First-principles data

SiF4 in C2/c, +1% biaxial strain in the (001) plane by rVV10 => mean electron effective mass 0.63 m_e